Computed values

Crystal; Symmetry; Method; Reflectance dip wavelength [nm]; R at the reflectance dip [%]
NbFe2Ru; F-43m; DFT-r2SCAN; 570; 55